DFT results

* monoclinic AlLa5Si2O13 (P21/m): r2SCAN meta-GGA magnetic moment 0.00 μB per formula unit
* rhombohedral Ba2LuBeO6B (R3m): r2SCAN meta-GGA magnetic moment 0.00 μB per formula unit